DFT results

formula & space group & system & functional & a-axis phonon thermal conductivity κph [W m⁻¹ K⁻¹] & lattice thermal conductivity along [010] [W m⁻¹ K⁻¹] & c-axis lattice thermal conductivity [W m⁻¹ K⁻¹] \\
\hline
Ba2MgGe2O7 & P-421m & at 300 K & DFT (r2SCAN) & 2.8 & 2.8 & 2.2 \\